At the GGA-PBEsol level, cubic WO₃ shows a unit cell volume of 55.23 Å³ and a number of formula units Z of 1. According to PET-OMat-S (machine-learned potential), Pt₃Ni₄Cu [I4/mmm, #139] has a unit cell volume (Z = 2) of 205.6 Å³ and a volume per atom of 12.85 Å³. At the r2SCAN meta-GGA level, ZnSc₂O₄ spinel shows a unit cell volume (56 atoms) of 664.7 Å³. At the r²SCAN+rVV10 level, KOsCl₆ [C2/m, #12] shows a unit cell volume of 879.7 Å³ and a number of atoms in the cell of 32. According to r2SCAN meta-GGA, Rb₂(IO₃)(NO₃) [Cm, #8] has a unit cell volume (Z = 2) of 356.4 Å³. According to r2SCAN meta-GGA, TaFeRhZn [F-43m] has a unit cell volume of 218.2 Å³ and a number of atoms in the cell of 16. According to rev-vdW-DF2, Pb₄C₃Ge [P3m1, #156] has a unit cell volume of 175.7 Å³, a number of formula units Z of 1 and a volume per atom of 21.96 Å³. According to r2SCAN meta-GGA, Nb₂Fe₃Zn [P6₃/mmc, #194] has a unit cell volume of 165.1 Å³ and a number of atoms in the cell of 12.